Computed values

PBEsol predicts that Va_Sr^0 in Ag2 Ga1 Sn1 Sr1 in #107 (25-atom simulation cell, with respect to the elemental phases) has a formation energy of 3.4 eV. r²SCAN and r²SCAN+rVV10 predicts that MgGaAlTeSe3 in P1 (remark: signs depend on the cell's orientation) has an electronic term of the EO tensor element r41 of 2.76 pm/V, an electronic term of the EO tensor element r52 of 2.75 pm/V, an electronic term of the EO tensor element r63 of 2.87 pm/V, an electronic term of the EO tensor element r11 of 0.80 pm/V, an electronic term of the EO tensor element r53 of 0.69 pm/V and an electronic term of the EO tensor element r23 of 0.68 pm/V.